Compound	Symmetry	System	Functional	Remark	Result
Ca2Sc2O5	C2/m	-	HSE06+BSE	-	ground-state direct-exciton binding energy 0.689 eV; first bright exciton energy E_X 4.551 eV; refractive index at λ = 589 nm from the Bethe–Salpeter equation 2.022
Rb2Pt3S4	Fmmm	S vacancy	r2SCAN+rVV10 with HSE06 band edges	-	(0/+) donor level above the valence band 0.31 eV; donor ionization energy (0/+) 2.06 eV; acceptor ionization energy (-/0) 2.08 eV; (-/0) acceptor level below the conduction band 0.29 eV
hexagonal NbN(10-10)/cubic Cs2PbCl6(100) interface	-	-	r2SCAN+rVV10 with HSE06 band edges	this method failed a lab check: a barrier's change between two metals on one substrate	n-type Schottky barrier height 0.991 eV; p-type Schottky barrier height 1.43 eV
Zr6B3N2	C2/m	-	DFT-r2SCAN	-	volume per atom 14.8 Å3/atom
stage-1 rubidium graphite	-	-	r2SCAN + SOC	The undoped crystal's own electrons and holes change the coefficient by 10 μV/K or more up to 10²¹ per cm³ at 300 K, up to 10²¹ at 600 K and up to 10²¹ at 900 K, and the second set's often at heavier doping and lower temperature too. Those values, of which some even have their sign reversed, hang on the overlap, and on giving electrons and holes the same relaxation time. r2SCAN can close a real gap. HSE06 gives these bands no gap	c-axis electrical conductivity per relaxation time σ/τ of the undoped material at 300 K 21 ×10¹⁸ per Ω m s; c-axis electrical conductivity per relaxation time σ/τ of the undoped material at 600 K 21 ×10¹⁸ per Ω m s; c-axis electrical conductivity per relaxation time σ/τ of the undoped material at 900 K 20 ×10¹⁸ per Ω m s
Ag2GeS3	Cc	-	DFT-r2SCAN	-	dominant Raman mode frequency 392 cm-1; area % of the strongest Raman peak 33; differential Raman cross section per unit volume of the strongest line 9400 ×10⁻⁹ per cm per sr; Raman efficiency summed over all modes 29000 ×10⁻⁹ per cm per sr; directionally averaged high-frequency permittivity 7.41
R-3m PtCoO2(01-12) on P63/mmc PdTe(10-10)	-	-	r2SCAN+rVV10	-	work of separation 1.02 J m-2; shortest nearest-neighbour distance across the interface 2.49 Å; work function of PtCoO2 minus that of PdTe 0.03 eV
Pd2NiSn4	R-3m	-	r2SCAN+rVV10	-	density of states within about 0.2 eV of the Fermi energy 0.342 states/eV per atom
LaTl2Sn	P4/mmm	-	DFT-r2SCAN	-	La 5d PDOS at E_F (states/eV/La atom) 0.63; La 4f PDOS at E_F (states/eV/La atom) 0.17; Tl 6s PDOS at E_F (states/eV/Tl atom) 0.11; Tl 6p PDOS at E_F (states/eV/Tl atom) 0.39; Sn 5s PDOS at E_F (states/eV/Sn atom) 0.065; Sn 5p PDOS at E_F (states/eV/Sn atom) 0.49
Sr3FeO4F	I4/mcm	-	r2SCAN+U shifted to the HSE06 gap	-	n_⊥c (λ = 589 nm) 1.86; RI at 589 nm (along c) 1.90
K2ZnTe2	Ibam	-	r2SCAN+rVV10	-	r.m.s. amplitude of vibration of tellurium parallel to the a axis at 298 K 0.148 Å; RMS atomic displacement (Te, b axis, 298 K) 0.143 Å; u_rms,∥c(Te, 298 K) 0.131 Å
Ca3Al3Sn2SbO14	P321	-	DFT-HSE06	-	density ρ 4.391 g/cm^3; mean nearest-neighbour distance 1.901 Å; cell length a 8.223 Å; unit cell dimension c 5.065 Å; mean bond length between the Sb site and its 6 nearest neighbours 1.995 Å